Calculated properties

* ZnSnO2 (space group C2/m): DFT (r2SCAN) energy above hull 128 meV/atom, cohesive energy 3.99 eV/atom, density 5.87 g/cm³, formation energy with spin-orbit coupling -1.385 eV/atom
* Cr3Na2NbSe8 (space group P2/m, No. 10): DFT (r2SCAN) energy above hull 11 meV/atom, cohesive energy 3.79 eV/atom, density 4.69 g/cm³
* C8H8CdN6S2 (space group P21/c): r2SCAN+rVV10 energy above hull 196 meV/atom, cohesive energy 4.71 eV/atom, density 2.07 g/cm³
* Rb3Zn2VF9 (space group P-3m1): r2SCAN+U energy above hull 1 meV/atom, density 4.78 g/cm³
* Br5ClTl2V (space group I4mm, No. 107): r2SCAN+U+rVV10 energy above hull 23 meV/atom, density 5.79 g/cm³, formation energy with spin-orbit coupling -0.925 eV/atom
* KLaPo2 (space group R-3m, No. 166): r2SCAN+rVV10 energy above hull 0.0 meV/atom, cohesive energy 3.99 eV/atom, density 6.08 g/cm³, formation energy with spin-orbit coupling -1.387 eV/atom
* In2S2Se2Sr (space group Cccm, No. 66): r2SCAN+rVV10 energy above hull 13 meV/atom, cohesive energy 3.92 eV/atom, density 4.69 g/cm³
* Mn5O14Si4 (space group P-1, No. 2): r2SCAN+U energy above hull 64 meV/atom, density 3.47 g/cm³
* CoNaNp2O8 (space group Cmmm, No. 65): DFT (r2SCAN) energy above hull 120 meV/atom, cohesive energy 5.55 eV/atom, density 7.46 g/cm³, formation energy with spin-orbit coupling -2.487 eV/atom
* K2OP2Sc2 (space group I4/mmm, No. 139): DFT (r2SCAN) energy above hull 6 meV/atom, cohesive energy 4.48 eV/atom, density 2.66 g/cm³
* Dy4FNa5O16Si4 (space group I-4, No. 82): DFT (r2SCAN) (remark: 4f levels left out) energy above hull 0.0 meV/atom, density 5.33 g/cm³
* F4KPr (space group Pnma, No. 62): DFT (r2SCAN) (remark: 4f levels left out) energy above hull 0.0 meV/atom, density 4.61 g/cm³